## rock-salt SrO
optB88-vdW results
polycrystalline shear modulus G: 59.1 GPa
E (polycrystalline average): 146 GPa
polycrystalline Poisson's ratio ν: 0.235
elastic stiffness constant C11: 183 GPa
elastic stiffness constant C12: 46.6 GPa
elastic stiffness constant C13: 46.6 GPa
measured: shear modulus 58.1 GPa (298 K), Young's modulus 143 GPa (cubic, polycrystal, 293 K, isotropic average from single-crystal data), Poisson's ratio 0.21 (cubic, 293 K, polycrystal average from single-crystal data), C11 160.1 GPa (rock salt, single crystal), C12 43.5 GPa (cubic, single crystal, 300 K)

## wurtzite MgTe, point defect Be_Mg, 4.17% Be substitution
HSE results
calculated largest energy gap near the Fermi level: 3.304 eV
calculated electronic gap between occupied and empty levels: 3.304 eV
measured: undoped MgTe (β, wurtzite, P63mc): band gap 3.49 eV (direct)

## LiNd₂HO₃ (Immm, orthorhombic)
r²SCAN results
Nd 5d PDOS per atom integrated over occupied states: 1.4
VBM-referenced center of mass of the occupied Nd 5d partial DOS: -3.00 eV
O 2p PDOS per atom integrated over occupied states: 5.0
VBM-referenced center of mass of the occupied O 2p partial DOS: -2.45 eV
H 1s PDOS per atom integrated over occupied states: 1.3
VBM-referenced center of mass of the occupied H 1s partial DOS: -2.53 eV

## C₂H₈CaN₈O₆ (C2/c, monoclinic)
r2SCAN+rVV10 results
VB1–VB2 splitting: 0.00 eV

## Sc5Ti4N7 (C2/m)
LDA results
magnetic moment per atom: 0.0 μB/atom

## delafossite AgFeO₂ (R3̄m, rhombohedral), at 300 kelvin
r2SCAN+U results
lattice thermal conductivity κ_L of an individual 100 nm crystallite along the a axis: 12 W/m-K
lattice thermal conductivity along the b axis within a single 100 nm grain: 12 W/m-K
lattice thermal conductivity along the c axis within a single 100 nm grain: 15 W/m-K

## CoNiAs₄ (P2/m, monoclinic)
r²SCAN results
avg. Bader vol. (Co): 11.1 Å³
avg. Bader vol. (Ni): 11.5 Å³
avg. Bader vol. (As): 18.1 Å³

## LaNi2Ir (R-3m)
r²SCAN results
ratio of absorption cross-section to particle volume for a small sphere suspended in water at wavelengths of 400 to 700 nm: 13 μm²/μm³
ratio of absorption cross-section to particle volume for a small sphere suspended in water at wavelengths of 700 to 1350 nm: 3.1 μm²/μm³

## LiIn₂GaI₄ (P2/m, monoclinic)
r2SCAN+rVV10 shifted to the HSE06 gap results
refractive index n at 6° from [100] (λ = 589 nm): 2.94
refractive index n along [010] at λ = 589 nm: 2.95
refractive index at 589 nm nearly normal to the ab plane: 3.13

## Li₄Si₂H (Cmmm, orthorhombic)
r²SCAN results
intraband plasma frequency: 3.71 eV
root-mean-square Fermi velocity: 9.14 ×10⁵ m/s
electrical resistivity times electron MFP: 33.5 ×10⁻¹⁶ Ω m²
ω_p,min: 1.91 eV
largest intraband plasma frequency: 5.09 eV
ρλ product along the best axis: 18.6 ×10⁻¹⁶ Ω m²

## Sc₁₁TiO₁₆ (I4/mmm, tetragonal)
r²SCAN results
lowest of the three principal plasma energies: 2.14 eV
principal plasma energy ratio ħω_p,mid/ħω_p,max: 1
solar absorptivity of a planar surface: 45 %
visible light transmittance of a film 10 nm thick: 93 %
LSPR quality factor −ε′/ε″ (λ = 633 nm): 2.09
reflectance (633 nm): 69 %

## BiPt₂Se₃ (P3̄m1, trigonal)
r2SCAN+rVV10 results
g(E_F): 0.39 per eV per atom

## CuCoP2O7 (P1)
r2SCAN+U shifted to the HSE06 gap results
direct optical absorption onset E_onset at 1 μm⁻¹: 3.12 eV
calculated onset–gap separation (E_onset − E_gap): 0.03 eV
direct optical absorption onset E_onset at 10 μm⁻¹: 3.68 eV
direct contribution to the absorption coefficient at 589 nm: 0.00 per μm
ideal solar cell efficiency for a 0.5 μm thick absorber with direct absorption only: 3.2 %

## MgPd₆In₈ (R3̄, rhombohedral)
r²SCAN results
ε_2 at 0.5 eV excluding the intraband (Drude) term: 43
ε_2 at 0.75 eV excluding the intraband (Drude) term: 22
ε_2 at 1 eV excluding the intraband (Drude) term: 18
ε_2 at 1.25 eV excluding the intraband (Drude) term: 13
ε_2 at 1.5 eV excluding the intraband (Drude) term: 14
ε_2 at 2 eV excluding the intraband (Drude) term: 19

## Cu3TeS2 (C2/m)
HSE results
V/N: 20 Å^3/atom

## La₂MgPd₃Ga₄ (P4̄m2, tetragonal)
r²SCAN results
unscreened plasma energy of the conduction electrons: 4.22 eV
smallest principal value of unscreened ħω_p: 2.66 eV
ħω of the lowest plasmon: 12.99 eV
LSPR quality factor −ε′/ε″ (λ = 633 nm): 0.55
percentage of solar radiation absorbed by an opaque slab: 35 %
T_vis of a 10 nm film: 35 %

## HfCo5 (Cmmm)
GGA-PBEsol results
magnetic moment per atom: 0.9 μB/atom

## Sm₃BeCrS₇ (P6₃, hexagonal)
r²SCAN results
remark: 4f levels left out; 4f moments left out
pressure coefficient of the band gap dE_g/dP: -45.8 meV/GPa
calculated volumetric deformation potential of the energy gap: 2.86 eV
calculated hydrostatic deformation potential of the lowest direct gap (dE/d ln V): 2.92 eV
relative change in magnetic moment per unit volumetric strain, (dM/M)/(dV/V): 0.19
bulk modulus (K): 62.5 GPa

## Ba2SrFe2O6 (I4/mmm)
r2SCAN+U and HSE06 results
ν of the strongest IR band: 277 1/cm
integrated intensity of the strongest infrared absorption band: 4383 km/mol
sum of infrared (IR) band intensities: 8906 km/mol
maximum polar LO phonon wavenumber: 622 1/cm

## Mg₅(BO₃)₃F (Pnma, orthorhombic), point defect V_O, 8d site (0.01, 0.14, 0.81)
DD-RSH-CAM results
remark: further charges may be stable
charge-state transition level (2+/0) referenced to the VBM: 5.80 eV
charge-state transition level (2+/0) under the CBM: 4.05 eV
charge-state transition level (0/-) referenced to the VBM: 8.84 eV
charge-state transition level (0/-) under the CBM: 1.01 eV
charge-state transition level (-/2-) referenced to the VBM: 9.39 eV
charge-state transition level (-/2-) under the CBM: 0.46 eV

## NaAgMgSiTe₄ (I4̄, tetragonal)
GGA-PBEsol results
ΔH_f: -0.4 eV per atom

## Rh(100)/CdSnP₂(100) stack
r2SCAN+rVV10 results
remark: this method failed a lab check: work of separation
ideal work of separation (W_sep): 3.27 J m-2

## AgAuCuSn (P2₁/m, monoclinic)
r2SCAN+SOC results
near-Fermi-level density of states (DOS, window half-width ≈ 0.2 eV): 0.281 states/eV per atom

## RbYCuBr5 (C2/c)
r2SCAN+rVV10 results
electron DOS mass m_de: 0.92 m₀
effective density of states at the conduction band edge at 300 K: 2.2e+19 per cm³
energy difference between the first and second conduction bands: 0.35 eV
hole mass: 5.8 m₀
valence band DOS mass: 8.4 m₀
N_v at 300 K: 6.1e+20 per cm³